Calculated properties

formula; symmetry; system; method; remark; result
wurtzite CdSe; P63mc; F on Se's site; r2SCAN+rVV10 with HSE06 band edges; -; "transition level above valence band (+1/0) 1.57 eV; transition level below conduction band (+1/0) 0.02 eV"
Sn7GeO16; Immm; Al on Ge's site; r2SCAN with HSE06 band edges; further charges may be stable; "transition level above valence band (0/-1) 0.93 eV; transition level below conduction band (0/-1) 1.91 eV"
BaS3Sn; No. 62; nitrogen replacing sulfur (NS), on the 4c site with fractional coordinates (0.47, 0.25, 0.1); HSE; -; "transition level above valence band (+1/-1) 0.90 eV; transition level below conduction band (+1/-1) 0.78 eV"
As2SeS2; P21/c; F on S's site, site 4e at 0.37 0.63 0.38; r2SCAN+rVV10 with HSE06 band edges; further charges may be stable; "transition level above valence band (+1/-1) 1.19 eV; transition level below conduction band (+1/-1) 0.61 eV"
C13H20N2O; P-1; F on O's site; HSE; -; "transition level above valence band (+1/0) 1.90 eV; transition level below conduction band (+1/0) 3.38 eV; transition level above valence band (0/-1) 3.57 eV; transition level below conduction band (0/-1) 1.71 eV"
GeIn2Se; No. 122; boron replacing germanium (BGe); HSE; -; "transition level above valence band (0/-1) 0.04 eV; transition level below conduction band (0/-1) 0.45 eV"
InScSe2; No. 160; zirconium replacing scandium (ZrSc); HSE; -; "transition level above valence band (+1/0) 0.40 eV; transition level below conduction band (+1/0) 0.00 eV"
diamond-cubic Ge; -; arsenic–carbon defect pair (AsGe–CGe); HSE; -; "transition level above valence band (+1/0) 0.39 eV; transition level below conduction band (+1/0) 0.36 eV; transition level above valence band (0/-1) 0.58 eV; transition level below conduction band (0/-1) 0.17 eV"
Cu2MoO4; No. 70; niobium replacing molybdenum (NbMo); DD-RSH-CAM; further charges may be stable; "transition level above valence band (0/-1) 2.24 eV; transition level below conduction band (0/-1) 1.30 eV"
n = 2 Ruddlesden–Popper O7Sr3Ti2; -; strontium self-interstitial (Sr(i)); HSE; further charges may be stable; "transition level above valence band (+2/+1) 3.46 eV; transition level below conduction band (+2/+1) 0.00 eV; transition level above valence band (+1/0) 3.46 eV; transition level below conduction band (+1/0) 0.00 eV"
tetragonal O2Zr; -; cobalt replacing zirconium (CoZr); HSE; further charges may be stable; "transition level above valence band (+3/-1) 1.32 eV; transition level below conduction band (+3/-1) 4.41 eV; transition level above valence band (-1/-2) 2.04 eV; transition level below conduction band (-1/-2) 3.69 eV"
AgBiCa2S4; No. 42; lanthanum replacing calcium (LaCa); HSE; -; "transition level above valence band (+1/0) 1.31 eV; transition level below conduction band (+1/0) 0.00 eV"
Cs2F6Zr; No. 164; chromium replacing zirconium (CrZr); r2SCAN with HSE06 band edges; -; "transition level above valence band (-1/-2) 9.07 eV; transition level below conduction band (-1/-2) 0.15 eV"
O17P6Sr2; No. 4; chlorine replacing oxygen (ClO), Wyckoff position 2a (0.46, 0.52, 0.56); r2SCAN with HSE06 band edges; -; "transition level above valence band (+1/-1) 4.26 eV; transition level below conduction band (+1/-1) 3.23 eV"
AgAlCd2O4; No. 121; magnesium replacing aluminum (MgAl); HSE; further charges may be stable; "transition level above valence band (0/-1) 0.61 eV; transition level below conduction band (0/-1) 0.75 eV"
Ag2Al2STe3; No. 5; vacant tellurium site (VTe), Wyckoff position 2a (0, 0.7, 0); r2SCAN+rVV10 with HSE06 band edges; -; "transition level above valence band (+2/0) 0.41 eV; transition level below conduction band (+2/0) 1.75 eV; transition level above valence band (0/-1) 1.38 eV; transition level below conduction band (0/-1) 0.77 eV; transition level above valence band (-1/-2) 1.67 eV; transition level below conduction band (-1/-2) 0.48 eV"